Ba₂Ag₂PbBi₂Te₄ (R3̄m)
functional: r²SCANh
cell volume (hexagonal axes, 33 atoms): 1209 Å³

Al₃Zn (Pm3̄m)
functional: SevenNet-l3i5 (machine-learned potential)
cell volume (Z = 1): 64.89 Å³

Pb4V2O4(Se2O5)(SeO3)4 (Fdd2)
functional: vdW-DF2
cell volume (Z = 8): 4361 Å³
volume per atom: 16.52 Å³

BSi₂Sb (I4̄2d)
functional: PBEsol
cell volume: 291.8 Å³
number of atoms in the cell: 16

Ge₂Si₅C (Pmm2)
functional: GFN1-xTB (tight binding)
cell volume: 158.0 Å³
number of formula units Z: 1
volume per atom: 19.75 Å³

Magnéli phase tetratitanium heptoxide
functional: PET-OMat (a learned potential that was trained on PBE), at its own relaxed structure and not DFT's
cell volume: 238.0 Å³
number of atoms in the cell: 22

SnAs₃ (Pmm2)
functional: r2SCAN
cell volume (Z = 1): 93.19 Å³

Hg₅ZnSe₃Te₃ (P3m1)
functional: Stillinger-Weber (force field)
cell volume (Z = 1): 359.3 Å³

InGaSbP (Cm)
functional: PET-OMat-S+D3(BJ) (machine-learned potential)
cell volume (24 atoms): 646.8 Å³

Ni₅CuIn₄ (P4/mmm)
functional: MACE-MPA-0 (machine-learned potential)
cell volume: 147.5 Å³
number of formula units Z: 1

TaMoW3 (I4mm)
functional: SevenNet-l3i5 (machine-learned potential)
cell volume: 164.1 Å³
number of formula units Z: 2

Cu₂InScO₄ (C2/m)
functional: MACE-MPA-0 (machine-learned potential)
cell volume: 220.0 Å³
number of formula units Z: 2